With r²SCAN, we obtain for NaCr2Te4 (sodium chromium telluride) (space group No. 10) (remark: the magnetic order is undecided) a largest site-resolved magnetic moment of 3.10 μB, a net magnetization of 0.32 T, a magnitude of the spin polarisation of the Fermi-level density of states of 42 % and a FM stabilisation energy against the most favourable competing order of 1 meV per magnetic atom.

With r²SCAN, we obtain for Mo7MnGe8Si8 (space group I4mm) a largest site-resolved magnetic moment of 1.74 μB, a net magnetization of 0.04 T, a magnitude of the spin polarisation of the Fermi-level density of states of 19 % and a FM stabilisation energy against the most favourable competing order of 31 meV per magnetic atom.

Calculations on CuMgCrTe3 (copper magnesium chromium telluride) (space group No. 47) with r²SCAN+rVV10 yield a largest site-resolved magnetic moment of 3.51 μB, a net magnetization of 0.00 T, a magnitude of the spin polarisation of the Fermi-level density of states of 0.00 % and a FM stabilisation energy against the most favourable competing order of -122 meV per magnetic atom.

With r²SCAN, we obtain for CrMn5RhIr5Pd (space group No. 123) a largest site-resolved magnetic moment of 3.91 μB, a net magnetization of 0.03 T and a magnitude of the spin polarisation of the Fermi-level density of states of 6 %.